First-principles data

At the HSE06 level, AlBaO8P2 (P-3m1, No. 164) shows a lowest optical phonon frequency at Γ (imaginary shown as negative) of 76.37 cm⁻¹.

At the r2SCAN level, the (24-1) surface of NaYO2 (C2/c) shows a specific surface energy of 0.84 J/m2.

At the r2SCAN + SOC level, MoS2 (P6_3/mmc, No. 194) shows an undoped electrical conductivity over relaxation time at 900 K of 0.0034 ×10¹⁸ per Ω m s.

According to HSE06, FeGaMn2(110) (Fm-3m, No. 225) (6.1 Å film) has a calculated band gap of 0.00 eV.

According to r2SCAN+U, NiO4Re (I4_1md, No. 109) has a crystallographic density Dx of 8.06 g/cm^3 and a D(EF) of 0.328 per eV per atom.

At the r2SCAN level, N3NaSi2 (Cmc2_1, No. 36) (at 600 K) shows a lattice contribution to the thermal conductivity parallel to a of 16 W m⁻¹ K⁻¹, a LTC along the b-axis of 17 W m⁻¹ K⁻¹ and a κph ∥ c of 19 W m⁻¹ K⁻¹.

At the r2SCAN level, hydrogen interstitial migration in α-quartz O2Si (q=-1) (remark: this method missed its lab check) shows a barrier height for migration in the [0 0 1] direction of 0.29 eV.

At the r2SCAN+rVV10 level, Cl6K2MgPb (P2_1/c, No. 14) shows an E above hull of 27 meV per atom, an energy of cohesion of 3.49 eV atom⁻¹, a crystallographic density Dx of 3.20 g/cm^3 and a formation enthalpy with spin-orbit coupling of -1.992 eV atom⁻¹.

At the PBEsol level, Sc2OSeF2 (R-3m) (on the lattice of Lu2OSeF2) (remark: without LO-TO splitting) shows an ω_max(Γ) of 589 cm⁻¹.

According to r2SCAN with HSE06 band edges, a copper interstitial defect (Cu_{i}) in N2O6Sr (Pa-3, No. 205) (remark: further charges may be stable) has a (2+/1+) level relative to the valence band maximum of 1.02 eV, a (2+/1+) level's depth below the conduction band minimum of 4.86 eV, a (1+/0) level relative to the valence band maximum of 4.26 eV and a donor ionization energy (1+/0) of 1.62 eV.

According to HSE06, BaFe2O5Y (P4/mmm, No. 123) has a net magnetic moment μ of 1.00 μB/atom.

According to r2SCAN+rVV10 with HSE06 band edges, Pnma Ca2GeO4(100) on Pnma SrGd2O4(001) (remark: 4f levels left out) has a valence band offset Ev(film) − Ev(substrate) of -0.81 eV and a conduction band offset Ec(film) − Ec(substrate) of -0.45 eV.

According to r2SCAN, CaGeSr (Pnma, No. 62) has a rate of change of the band gap with pressure of -22.8 meV/GPa, a calculated slope of Eg versus the natural logarithm of volume of 0.82 eV, a calculated V(∂Eg^dir/∂V) of 0.82 eV and a modulus of hydrostatic compression of 36.0 GPa.

At the r2SCAN level, Fe4Ru8GaSi3 (R-3m) shows an average QTAIM atomic volume of Fe of 9.4 Å3, an average QTAIM atomic volume of Ru of 15.5 Å3, an average QTAIM atomic volume of Ga of 10.9 Å3 and an average QTAIM atomic volume of Si of 10.7 Å3.

According to r2SCAN, MgMnMo2N4 (P2/c, No. 13) has an E above hull of 51 meV per atom, an energy of cohesion of 5.22 eV atom⁻¹ and a crystallographic density Dx of 6.83 g/cm^3.

At the r2SCAN level, FeKS3Ti (Cmcm, No. 63) shows a n(K 3p) per atom summed over filled states of 6.0, a mean energy of the filled potassium 3p states measured from the valence band edge of -14.72 eV, a n(Fe 3d) per atom summed over filled states of 6.5, a mean energy of the filled iron 3d states measured from the valence band edge of -3.56 eV, a n(Ti 3d) per atom summed over filled states of 2.8 and a mean energy of the filled titanium 3d states measured from the valence band edge of -2.78 eV.